SG4 gives Rb3CuI2 [Immm] (under biaxial strain of +1.5% in the (001) plane, other dimensions fixed) a theoretical VBM–CBM gap of 2.32 eV. r2SCAN predicts that EuI2·2H2O [C2/c] has an energy offset ΔE to the next same-spin valence band of 0.00 eV and an E_VBM − E_VBM(opposite spin) of 2.46 eV. r2SCAN predicts that CuSb2 [Pnnm] has a stiffness matrix element C44 of 19.0 GPa, a stiffness matrix element C55 of 23.4 GPa and a stiffness matrix element C66 of 29.0 GPa. r2SCAN predicts that Ba2ZnMoO6(110) surface [Fm-3m] (2 O termination above Ba2ZnMoO2, from the bulk band edges) has a CBM depth below vacuum of 3.62 eV. r2SCAN predicts that MnCoZn2 [Immm] has a K0 of 118 GPa. HSE06 predicts that Sr2(O2)F2(110) surface [C2/m] (SrF termination above O, from the bulk band edges) has a CBM depth below vacuum of 1.36 eV. r2SCAN predicts that SrAg3Al3 [P2_1/m] has a 4d orbital population per Ag atom (occupied states) of 9.8, an occupied Ag 4d band center relative to the Fermi level of -5.33 eV, a 3p orbital population per Al atom (occupied states) of 2.4 and an occupied Al 3p band center relative to the Fermi level of -3.51 eV. r²SCAN+rVV10 gives Sn2S2SeTe [P3m1] (in the unit cell of Ti2S2SeTe) a lowest Γ-point phonon frequency excluding acoustic modes (imaginary reported as negative) of 36.42 cm^-1. r²SCAN+rVV10 predicts that CaZnBi2 [P4/nmm] has a mean atoms-in-molecules (AIM) basin volume for Ca of 15.3 Å³, a mean atoms-in-molecules (AIM) basin volume for Zn of 18.6 Å³ and a mean atoms-in-molecules (AIM) basin volume for Bi of 37.2 Å³. r²SCAN+D3(BJ) predicts that HfZrSe2Te2 [P-3m1] (in the unit cell of HfTiSe2Te2) (remark: doubtful) has a near-Fermi-level density of states (DOS, window half-width ≈ 0.2 eV) of 0.233 states/eV per atom. r²SCAN+rVV10 predicts that Te0.78Ge0.15Se0.07 glass (remark: a learned potential made the glass; its conductivities tend to be high) has a minimum thermal conductivity κ_min at 300 K from the Cahill model of 0.23 W/(m·K), a high-temperature amorphous limit of thermal conductivity (Cahill–Pohl) of 0.23 W/(m·K), a compressional wave velocity of 2.18 km/s and a transverse sound velocity of 1.18 km/s. r2SCAN predicts that Eu-151 Mossbauer data on Na3Eu2(BO3)3 [Amm2] has a Eu Mössbauer isomer shift with respect to EuF3 of 0.6 mm/s. r²SCAN+rVV10 gives AgAuRu2Se5 [P2_1/c] a volume of 19.1 Å^3/atom. r2SCAN predicts that TiFe5 [Cmmm] has a maximum local magnetic moment of 2.63 Bohr magnetons, a net magnetization of 1.67 T and a Fermi-level spin polarization magnitude of 46 %. HSE06+SOC gives the interface of AlAs1−xPx (x = 0.1875) with GaAs, (110) orientation, at the in-plane lattice constant of GaAs a conduction band offset of GaAs with respect to AlAs0.8125P0.1875 of -0.028 eV, a valence band offset of AlAs0.8125P0.1875 with respect to GaAs of -0.654 eV, a theoretical bandgap of AlAs0.8125P0.1875 of 1.986 eV and a theoretical bandgap of GaAs of 1.304 eV. r2SCAN gives Y3ZnAl2 [P4/mmm] a ρph(300 K) in the ab plane of 28.79 μΩ·cm, a 300 K lattice-scattering resistivity along c of 38.08 μΩ·cm, a dimensionless electron–phonon coupling λel-ph of 0.254 and an electron mean free path (EMFP) at 300 K of 8.081 nm.